With PET-OMAD-S (machine-learned potential), we obtain for rhombohedral CdZnTe2 [R3m, no. 160] a unit cell volume (hexagonal axes, 12 atoms) of 372.9 Å³.